Computed values

Calculations on CdBaGeS4 (space group I-4, no. 82) with r²SCAN yield a total spin moment per formula unit of 0.00 μB.
Calculations on MnN (space group R3m) with HSE yield a total spin moment per formula unit of 0.00 μB.